Calculated properties

Crystal; Symmetry; Method; Remark; Net moment [μB per formula unit]
As2BaMnRh; #119; PBEsol; other calculations of this phase find no net moment; 2.23
CGaMnTa; #164; rev-vdW-DF2; -; 2.21
Te2V; #164; mBEEF; "doubtful: the cells may be in different spin or electronic states, so their differences needn't come from the stated change; other calculations of this phase find no net moment"; 1.30
Na4CoO3; Cc; r2SCAN; -; 0.00
InSn16(BF4)7F28; Cm; r2SCAN+rVV10; -; 0.00
Ni5Pd; #189; PBEsol; another spin order may be lower; 3.59
Cl3Hg3P; #166; r2SCAN+rVV10; -; 0.00
Ca2MoO6Ta; #14; r2SCAN; -; 0.00
RbNpCl5; C2/c; r2SCAN+U; -; 0.00
Sr2YbNbO6; P21/c; LDA; -; 1.0
AgCrP2Se6; #5; rev-vdW-DF2; -; 3.0
CeAs5; P21/m; HSE06; other calculations of this phase find no net moment; 1.01
F5Sn2Tl; #143; r2SCAN; -; 0.00
GeS3Sn3Te; #31; r2SCAN; -; 0.00
Au4CoMg3; #139; BEEF-vdW; another spin order may be lower; 1.66
Co3CuTi2; #166; r2SCAN+SOC; "doubtful; another spin order may be lower"; 2.28